- PbO2 (space group Pnma), at 300 K: r2SCAN cutoff frequency for 50% of the phonon heat transport in 100 nm grains 71 1/cm, cutoff frequency for 90% of the phonon heat transport in 100 nm grains 331 1/cm
- ordered Ba₃Sb₀.₅P₁.₅ (space group P2₁/m), at T = 600 K: r2SCAN+rVV10 cutoff frequency for 50% of the phonon heat transport in 100 nm grains 35 1/cm, cutoff frequency for 90% of the phonon heat transport in 100 nm grains 79 1/cm